Simulation summary

r2SCAN+U predicts that NbVO4 in P21/c, No. 14 has a bulk modulus B0 of 218 GPa.

r²SCAN gives D019 Mn3Ga in P63/mmc a bulk modulus B0 of 85 GPa.

GGA-PBEsol gives Er3Zn4Si4 in C2/m a bulk modulus B0 of 88 GPa.

GGA-PBEsol predicts that TiTa3 in R3m, No. 160 has a bulk modulus B0 of 181 GPa.

GGA-PBEsol gives SrSnS2 in P21/m, No. 11 a bulk modulus B0 of 46 GPa.

r2SCAN+U gives perovskite CdVO3 a bulk modulus B0 of 200 GPa.

r2SCAN+rVV10 gives RbNa2P in Fm-3m, No. 225 a bulk modulus B0 of 26 GPa.

MACE-MPA-0 (machine-learned potential) predicts that Ag6Ga in C2/m, No. 12 has a bulk modulus B0 of 77 GPa.

LDA predicts that Ni4Pd5Cu in P4/mmm, No. 123 has a bulk modulus B0 of 229 GPa.

GGA-PBEsol predicts that Nb6Sn2As in P-62m, No. 189 has a bulk modulus B0 of 170 GPa.

r2SCAN+U gives ZnMnTi2O6 in R3, No. 146 a bulk modulus B0 of 182 GPa.

r²SCAN predicts that SrZn2In2 in I4/mmm, No. 139 has a bulk modulus B0 of 52 GPa.